First-principles data

wurtzite aluminum antimonide / HSE06 / computed least direct gap: 1.64 eV / computed band gap with spin-orbit coupling: 1.41 eV / computed least direct gap with spin-orbit coupling: 1.41 eV; vs experiment: AlSb (cubic): smallest direct gap 2.3 eV (4.2 K, at the Γ point); AlSb (phase not stated): band gap 1.6 eV (indirect, conduction minimum near X)